When Ru(0001) on Zr-ended ZrB2(0001) (aluminium diboride structure) is calculated with r2SCAN+rVV10, the reversible work per unit area to separate the interface into two free surfaces is 5.33 J/m^2, the work of adhesion (capped at twice the metal surface energy) is 5.33 J/m^2, the wetting angle is 50 degrees and the metal–substrate distance is 2.43 angstrom.
We ran HSE on the Nb-Ta compound NbTa2 (Fd-3m, cubic) and found that its calculated band-gap energy is 0.0 eV.
When the (0001) surface of AcAu2 (P6/mmm) is calculated with r2SCAN+rVV10, the surface formation energy is 1.1 J/m^2.
We ran r2SCAN+U on the manganese zirconium tin oxide MnZrSnO6 (P4_2nm, tetragonal) and found that its E_f is -2.5 eV atom⁻¹.
We ran r2SCAN+U on Ge3 Mn3 O15 Sr4 (P6_3/m, hexagonal) (remark: has imaginary modes; may be too low, without LO-TO splitting) and found that its maximum phonon frequency is 785 cm-1.
We ran r2SCAN+rVV10 on Mg3In4Bi5 (C2/m) and found that its real part of the dielectric constant at a wavelength of 633 nm is -8.4 and its imaginary part of the dielectric function at 633 nm is 29.
When Bi2Ti4O11 (C2/c) is calculated with r²SCAN, the average frequency weighted by the Bi partial VDOS is 97 cm-1, the average frequency weighted by the Ti partial VDOS is 308 cm-1 and the average frequency weighted by the O partial VDOS is 411 cm-1.
When the silver hafnium fluoride Ag3HfF7 (Cm, monoclinic) is calculated with SevenNet-0 (machine-learned potential), the minimum optical phonon frequency ω_min at the Γ point (imaginary modes negative) is 16.46 cm-1.
We ran r2SCAN, from the Fermi surface on the Y-Pt-Cu compound Y2Pt3Cu (P6_3/mmc, hexagonal) and found that its average Drude plasma frequency is 3.27 eV.
We ran r2SCAN+U on Na2CeCo3F12 (R-3m) and found that its average QTAIM atomic volume of Na is 9.4 Å³, its average QTAIM atomic volume of Ce is 16.0 Å³, its average QTAIM atomic volume of Co is 11.0 Å³ and its average QTAIM atomic volume of F is 15.3 Å³.
We ran PET-OMat-S (machine-learned potential) on the Ca-Au-In-Sn compound CaAu4In2Sn (R-3m, rhombohedral) and found that its volume is 22 Å³ per atom.
We ran r²SCAN on a (01-12) slab of Sc-Rh-Pt-Zn compound Sc4RhPt2Zn (R-3m, rhombohedral) (terminated by a half layer of Pt over 2 Sc) and found that its surface formation energy is 1.5 J/m^2.
We ran r2SCAN+U on Ag5Cr2F12 (C2/m) and found that its distance to the convex hull is 51 meV per atom and its ρ_calc is 5.32 g/cc.
We ran r²SCAN on the Ca-Y-Al compound CaYAl6 (Pmm2, orthorhombic) and found that its unscreened Drude ħω_p is 4.31 eV, its minimum principal-axis bare plasma energy ħω_p,min is 3.66 eV, its energy of the lowest-lying plasmon is 13.94 eV, its Q_LSP (−ε′/ε″) at 633 nm is 0.24, its absorptance averaged over the solar spectrum in the opaque limit is 34 % and its luminous transmittance of a 10 nm thick film is 15 %.
We ran r2SCAN with HSE06 band edges on Nd on Ag's site in Ag2MgGeO4 (I-4) (site 2c at 0 0.5 0.25, in equilibrium with the phases into which the crystal would decompose) (remark: further charges may be stable) and found that its ΔH_f (E_F = E_VBM + E_g/2) is 1.28 eV.
When a-C0.53Si0.38H0.09 (2.538 g/cm3) is calculated with r2SCAN+rVV10 (remark: a learned potential made the glass; this method failed its lab check; its conductivities tend to be low), the thermal conductivity (Allen-Feldman, 600 K) is 1.40 W/m·K.